We ran r2SCAN+rVV10 on Fm-3m NiSi2(111) on P42/mbc PdSe(100) (remark: this method failed a lab check: work of separation) and found that its work of separation is 1.73 J m-2.

We ran DFT (r2SCAN) on rhombohedral Ag2 Au1 F1 (space group R3m) and found that its G is 23.4 GPa, its elastic modulus (E) is 65.5 GPa, its Poisson's ratio ν is 0.40, its density is 11.6 g/cm^3, its bulk modulus of elasticity is 108 GPa and its Ranganathan–Ostoja-Starzewski anisotropy index is 1.0.

When monoclinic C3 Ti2 V2 (space group C2/m) is calculated with DFT (r2SCAN), the Ti 3d PDOS at E_F (states/eV/Ti atom) is 0.42, the V 3d PDOS at E_F (states/eV/V atom) is 0.70 and the C 2p PDOS at E_F (states/eV/C atom) is 0.060.

We ran GLLB-SC on tetragonal B1 Ga3 P4 (space group I-42m) and found that its calculated lowest direct bandgap is 1.972 eV.

When a Cl-for-O substitution in tetragonal O2 Zr1 (space group P42/nmc) (in the growth that favours it most) is calculated with r2SCAN with HSE06 band edges (remark: further charges may be stable), the formation energy with the Fermi level at midgap is 1.29 eV.

When La17Al4Ge9N33 (space group F-43m) is calculated with DFT (r2SCAN), the convex hull distance ΔE_hull is 0.0 meV atom⁻¹, the atomisation energy per atom is 5.53 eV per atom and the density is 6.20 g/cm^3.

We ran r2SCAN+rVV10 on C9H5BrO2 (space group P21) and found that its second-order elastic constant C46 is 0.3 GPa.

We ran hybrid DFT (HSE06) on monoclinic Ca1 Ce2 K3 S6 (space group C2/m) and found that its calculated E_gap is 0.31 eV.

We ran r2SCAN+U on tetragonal Mo4 O12 Pa1 (space group I4/mmm) and found that its ΔE_f is -2.29 eV per atom.

When orthorhombic Bi1 In1 Sr4 (space group Pmmn) is calculated with DFT (r2SCAN), the DOS at the Fermi level (SOC included) is 0.11 per eV per atom.

We ran DFT (r2SCAN) on NbV4W5 (space group P4/mmm) and found that its DOS at the Fermi level (SOC included) is 0.79 per eV per atom and its E_coh (SOC) is 6.33 eV per atom.

We ran GW (G0W0 from r2SCAN) on hexagonal O7 P2 Si1 (space group P63/m) and found that its calculated E_gap is 10.07 eV.